Within r²SCAN+rVV10 with HSE06 band edges, a phosphorus monovacancy in Mg2Sn2As3P [C2] is found to have a number of singly occupied orbitals in the +1 charge state of 0.00, a number of singly occupied orbitals in the 0 charge state of 1 and a number of singly occupied orbitals in the -1 charge state of 0.00.

Within r²SCAN with HSE06 band edges, a barium monovacancy in BaSc2Si3O10 [P21/m] (remark: further charges may be stable) is found to have a number of singly occupied orbitals in the +2 charge state of 0.00, a number of singly occupied orbitals in the -1 charge state of 1 and a number of singly occupied orbitals in the -2 charge state of 0.00.

Within r²SCAN with HSE06 band edges, a strontium monovacancy in monoclinic strontium orthosilicate (reduced coordinates (0.31, 0.16, 0.08), position 4e) (remark: further charges may be stable) is found to have a number of singly occupied orbitals in the 0 charge state of 0.00, a number of singly occupied orbitals in the -1 charge state of 1 and a number of singly occupied orbitals in the -2 charge state of 0.00.

Within r²SCAN with HSE06 band edges, As on Se's site in Ta2Pt3Se8 [Pbam] (site 4g at 0.03 0.84 0) is found to have a number of singly occupied orbitals in the +1 charge state of 0.00, a number of singly occupied orbitals in the 0 charge state of 1 and a number of singly occupied orbitals in the -1 charge state of 0.00.

Interstitial nitrogen in beta-NaFeO2-type magnesium silicon nitride was studied in r²SCAN with HSE06 band edges (remark: further charges may be stable), where its number of singly occupied orbitals in the +2 charge state equals 1, its number of singly occupied orbitals in the +1 charge state equals 0.00, its number of singly occupied orbitals in the 0 charge state equals 1, its number of singly occupied orbitals in the -1 charge state equals 0.00 and its number of singly occupied orbitals in the -3 charge state equals 0.00.

Within r²SCAN with HSE06 band edges, Ta on Ti's site in K2TiO3 [Cmcm] (remark: further charges may be stable) is found to have a number of singly occupied orbitals in the +1 charge state of 0.00 and a number of singly occupied orbitals in the 0 charge state of 1.

Interstitial nitrogen in α-triphosphorus pentanitride [C2/c] was studied in r²SCAN with HSE06 band edges (remark: further charges may be stable), where its number of singly occupied orbitals in the +1 charge state equals 0.00, its number of singly occupied orbitals in the 0 charge state equals 1, its number of singly occupied orbitals in the -1 charge state equals 0.00 and its number of singly occupied orbitals in the -3 charge state equals 0.00.

A zirconium monovacancy in Ba2Zr7O16 [R-3] (18f (0.0, 0.37, 0.88)) was studied in r²SCAN with HSE06 band edges, where its number of singly occupied orbitals in the +4 charge state equals 0.00, its number of singly occupied orbitals in the +3 charge state equals 1, its number of singly occupied orbitals in the +2 charge state equals 0.00, its number of singly occupied orbitals in the 0 charge state equals 2, its number of singly occupied orbitals in the -1 charge state equals 1 and its number of singly occupied orbitals in the -2 charge state equals 0.00.

Interstitial Sr in SrZr(PO4)2 [P-1] was studied in r²SCAN with HSE06 band edges (remark: further charges may be stable), where its number of singly occupied orbitals in the +2 charge state equals 0.00 and its number of singly occupied orbitals in the +1 charge state equals 1.

Within r²SCAN with HSE06 band edges, nitrogen incorporated on the oxygen sublattice in barium zinc pyrophosphate [P-1] (site multiplicity 2, Wyckoff letter i, coordinates 0.27, 0.63, 0.09) is found to have a number of singly occupied orbitals in the +1 charge state of 0.00, a number of singly occupied orbitals in the 0 charge state of 1 and a number of singly occupied orbitals in the -1 charge state of 0.00.

Tungsten on the lutetium site in Lu2WO6 [P2/c] (Wyckoff position 4g (0.3, 0.32, 0.92)) was studied in r²SCAN with HSE06 band edges (remark: further charges may be stable), where its number of singly occupied orbitals in the +3 charge state equals 0.00, its number of singly occupied orbitals in the +2 charge state equals 1, its number of singly occupied orbitals in the +1 charge state equals 2 and its number of singly occupied orbitals in the 0 charge state equals 1.

Within r²SCAN with HSE06 band edges, Sb on Sn's site in Li2ZnSnSe4 [Pc] is found to have a number of singly occupied orbitals in the +1 charge state of 0.00, a number of singly occupied orbitals in the 0 charge state of 1 and a number of singly occupied orbitals in the -1 charge state of 0.00.

O on Sb's site in anti-Ruddlesden-Popper Ca4Sb2O [I4/mmm] was studied in r²SCAN+rVV10 with HSE06 band edges, where its number of singly occupied orbitals in the +1 charge state equals 0.00, its number of singly occupied orbitals in the 0 charge state equals 1 and its number of singly occupied orbitals in the -1 charge state equals 0.00.

Within r²SCAN with HSE06 band edges, an oxygen monovacancy in bixbyite yttrium oxide (remark: further charges may be stable) is found to have a number of singly occupied orbitals in the +2 charge state of 0.00, a number of singly occupied orbitals in the +1 charge state of 1, a number of singly occupied orbitals in the 0 charge state of 0.00 and a number of singly occupied orbitals in the -1 charge state of 1.

A strontium monovacancy in Sr2ZrO4 [Pbam] was studied in r²SCAN with HSE06 band edges, where its number of singly occupied orbitals in the +4 charge state equals 0.00, its number of singly occupied orbitals in the +2 charge state equals 0.00, its number of singly occupied orbitals in the +1 charge state equals 1, its number of singly occupied orbitals in the 0 charge state equals 0.00, its number of singly occupied orbitals in the -1 charge state equals 1 and its number of singly occupied orbitals in the -2 charge state equals 0.00.

Titanium incorporated on the niobium sublattice in Li7NbO6 [R3] was studied in r²SCAN with HSE06 band edges (remark: The perfect crystal gains by a distortion that a defect or a carrier set off in another calculation, so it is probably unstable at 0 K, and these numbers are for the undistorted form), where its number of singly occupied orbitals in the +1 charge state equals 2, its number of singly occupied orbitals in the 0 charge state equals 1 and its number of singly occupied orbitals in the -1 charge state equals 0.00.